First-principles data

GGA-PBEsol predicts that PdAg3 (I4/mmm, #139) has a conventional cell volume of 128.3 Å³ and a number of atoms in the cell of 8. vdW-DF3-opt2 predicts that Ge3Sb2As2Te3 (P1, #1) has a conventional cell volume of 269.4 Å³ and a number of formula units Z of 1. optB88-vdW+U predicts that thortveitite-type Mg2P2O7 has a conventional cell volume (Z = 2) of 236.9 Å³. MACE-MPA-0 (machine-learned potential) gives Bi2ScAlO6 (R3) a conventional cell volume (hexagonal axes, Z = 3) of 388.0 Å³ and a volume per atom of 12.93 Å³. GGA-PBEsol predicts that Sc2ZnSi2 (P4/mbm) has a conventional cell volume (10 atoms) of 167.4 Å³ and a volume per atom of 16.74 Å³. HSE06 hybrid DFT gives Ba3Si2O7 (C2, #5) a conventional cell volume (Z = 2) of 384.0 Å³ and a volume per atom of 16.00 Å³. SevenNet-0 (machine-learned potential) gives perovskite RbMnF3 (Pm-3m) a conventional cell volume (5 atoms) of 80.53 Å³ and a volume per atom of 16.11 Å³. GGA-PBEsol predicts that HfNb4N5 (C2/m, #12) has a conventional cell volume of 213.7 Å³ and a number of atoms in the cell of 20. r2SCAN meta-GGA predicts that Sc4Pt7Ge6 (Im-3m) has a conventional cell volume of 567.8 Å³ and a number of atoms in the cell of 34. optB88-vdW gives 1T-SnSe2 (P-3m1, #164) a conventional cell volume of 82.08 Å³ and a number of formula units Z of 1. HSE06 hybrid DFT predicts that GaSn (C2/m) (remark: doubtful: it relaxed to a cell whose proportions differ from the given one's by over 8%) has a conventional cell volume of 94.11 Å³ and a number of atoms in the cell of 4. r2SCAN+rVV10 predicts that Ba4SbAsO (I4mm) has a conventional cell volume of 482.7 Å³ and a number of atoms in the cell of 14. r2SCAN+rVV10 predicts that Ir10NiAg (I4/mmm, #139) has a conventional cell volume of 336.6 Å³ and a number of atoms in the cell of 24. r2SCAN meta-GGA gives TaWSi4 (P4/mmm, #123) a conventional cell volume of 83.52 Å³ and a number of atoms in the cell of 6. r2SCAN+rVV10 gives InHfSbS5 (Pnma, #62) a conventional cell volume of 712.3 Å³, a number of atoms in the cell of 32 and a volume per atom of 22.26 Å³. GGA-PBEsol gives WMo3 (Cmmm, #65) a conventional cell volume of 123.7 Å³ and a number of formula units Z of 2.